DFT results

At the r2SCAN+rVV10 with HSE06 band edges level, a film of bcc Li(100) on rhombohedral MgCN2(01-12) (remark: this method failed a lab check: a barrier's change between two metals on one substrate) shows a ΦBn of 1.41 eV and a ΦBp of 3.61 eV.

At the r2SCAN+rVV10 with HSE06 band edges level, I4/mcm Fe2B(001) on F-43m BeSe(100) (remark: this method failed a lab check: a barrier's change between two metals on one substrate) shows a ΦBn of 2.05 eV and a ΦBp of 1.29 eV.